1. WSnCoO6 (space group #113): r²SCAN+U+rVV10 (remark: the magnetic order is undecided) magnetic moment per atom 0.3 μB/atom
2. DyPdIn (space group P-62m), (11-20) surface, ending in Dy over 3 Pd and, on the other side, ending in 2 Dy over In: r²SCAN mean specific surface energy 1.35 J/m2, average of the principal surface stresses (mean of both faces, tension positive) 0.4 N/m
3. Al5Ru (space group #140), neutral native Al interstitial (Al_i), Ru-rich limit, 24-atom supercell: LDA (remark: doubtful: it includes the strain energy of another functional's geometry) defect formation enthalpy ΔH_f 1.1 eV
4. Ca4SiBi (space group #15): r²SCAN E_form -0.6 eV atom⁻¹
5. Ge3Si11 (space group #160): PET-OMat-S (machine-learned potential) shear modulus (VRH average) 57.30 GPa, E_VRH 139.1 GPa, C11 165.4 GPa, C12 43.68 GPa, C13 34.16 GPa, C33 173.8 GPa
6. ZnCu3F8 (space group #8): r²SCAN+U ΔE_hull 77 meV/atom, ρ 4.25 g/cm^3
7. YSi2 (space group #139): LDA E_form -0.3 eV atom⁻¹
8. Ca3Sr2Sb4 (space group #14): r²SCAN+rVV10 rms vibrational amplitude of strontium along a single axis at T = 0 K 0.048 angstrom, rms vibrational amplitude of calcium along a single axis at T = 0 K 0.055 angstrom, rms vibrational amplitude of antimony along a single axis at T = 0 K 0.041 angstrom